B3LYP gives SrZrO3 [Pnma] a computed band gap of 5.61 eV.
DFT (r2SCAN) gives Sr3SiO5 [I4/mcm, #140] a nearest neighbours (Si–O) of 1.63 Å and a nearest neighbours (Sr–O) of 2.48 Å.
DFT (r2SCAN) gives NbNi3 [Pmmn, #59] (600 K) a frequency below which heat is carried (50%) of 123 cm-1 and a frequency below which heat is carried (90%) of 210 cm-1.
DFT (r2SCAN) predicts that ErLuAg2O4 [P-3m1, #164] (remark: 4f levels left out) has an energy above hull of 1 meV/atom and a density of 8.18 g/cm³.